DFT results

Mo6AlPt in #200, 1 + 1 superlattice / PBEsol / volume: 15.1 Å³/atom
CsGdPo2 in #166 / r2SCAN+rVV10 / volume: 42.1 Å³/atom
triplite-type LiFe(SO4)F / r2SCAN+U / volume: 11.1 Å³/atom
Zr2MoGe6 in #21 / r2SCAN / volume: 17.0 Å³/atom
MgBeZn2S4 in #160 / PBEsol / volume: 18.7 Å³/atom
LaFCl2 in #160 / PET-MAD-S 1.6+D3(BJ) (machine-learned potential) / volume: 23.2 Å³/atom
Pb5SSe3Te in #160 / HSE06 / volume: 29.8 Å³/atom
Hf4Rh5In in #123 / r2SCAN / volume: 17.1 Å³/atom
NaLa2TlSe3S in #1 / PET-MAD-S 1.6 (machine-learned potential) / volume: 30.0 Å³/atom
ScTi3Ni3Pt9 in #123 / r2SCAN / volume: 14.4 Å³/atom
Sr3Ag4Sb4 in #71 / r2SCAN / volume: 26.4 Å³/atom
Ti2Te in #58 / r2SCAN / volume: 19.3 Å³/atom